Simulation summary

Formula & Functional & Mean on site force constant (Mo) [N/m] & Mean on site force constant (O) [N/m] \\
\hline
epsilon-molybdenum trioxide & r2SCAN+rVV10 & 769 & 279 \\